Computed values

FeTi2O2(PO4)2 (#14) | r2SCAN+U | energy above the convex hull: 0.0 meV per atom | mass per unit volume: 3.54 g/cm^3
CaY5Al4 (P4/mmm) | r2SCAN | energy above the convex hull: 58 meV per atom | E_coh: 4.04 eV atom⁻¹ | mass per unit volume: 3.74 g/cm^3
Pb2Zr3Se8 (C2/m) | r2SCAN+rVV10 | energy above the convex hull: 63 meV per atom | E_coh: 4.75 eV atom⁻¹ | mass per unit volume: 5.94 g/cm^3 | E_form (SOC): -1.195 eV atom⁻¹
RbMgBe3F9 (#188) | r2SCAN | energy above the convex hull: 0.0 meV per atom | E_coh: 5.11 eV atom⁻¹ | mass per unit volume: 2.79 g/cm^3
V2(OH)2BrCl (#156) | r2SCAN+U+rVV10 | energy above the convex hull: 70 meV per atom | mass per unit volume: 3.80 g/cm^3
Cs4AsH (#15) | r2SCAN+rVV10 | energy above the convex hull: 27 meV per atom | E_coh: 1.80 eV atom⁻¹ | mass per unit volume: 4.24 g/cm^3
Ca6Al2Sn (#71) | r2SCAN | energy above the convex hull: 67 meV per atom | E_coh: 2.88 eV atom⁻¹ | mass per unit volume: 2.38 g/cm^3 | E_form (SOC): -0.330 eV atom⁻¹